DFT results

Formula	Symmetry	Case	Functional	Remark	Result
KAg3Mn(CN)6	P312	-	r2SCAN meta-GGA	-	maximum sphere-projected spin moment 4.22 μB
AgSc(SeO3)2	Pnma	-	r2SCAN meta-GGA	-	energy above hull (E_hull) 0.0 meV atom⁻¹; cohesive energy of the solid 4.43 eV atom⁻¹; density 4.71 g/cm³
TbZrSb (terbium zirconium antimonide)	I4/mmm, tetragonal	-	r²SCAN+rVV10	-	interband ε_2 averaged over 800–2500 nm 24
CdI2-type SnSe2	-	Pr on the Sn site (PrSn)	HSE06 hybrid DFT	4f levels left out	trap level E_t − E_v (+/-) 0.49 eV; trap depth E_c − E_t (+/-) 0.81 eV
intermetallic Eu2Au6Al3	R-3c, rhombohedral	-	r2SCAN meta-GGA	-	volume per atom 20.1 Å^3/atom
film of rhombohedral CdCl2 (0001) on hexagonal TlInS2 (0001)	-	-	r²SCAN+rVV10	-	work of separation per unit area 0.160 J m⁻²; minimum interfacial distance 3.75 Å; interface dipole -0.126 eV
CrV2Te4 (chromium vanadium telluride)	C2/m, monoclinic	-	HSE06 hybrid DFT	-	computed band gap 0.00 eV
cubic BAs (110)/rhombohedral SrZrN2 (10-14) stack	-	-	r²SCAN+rVV10 with HSE06 band edges	-	band offset VBM(BAs) − VBM(SrZrN2) -0.49 eV; band offset CBM(BAs) − CBM(SrZrN2) 0.11 eV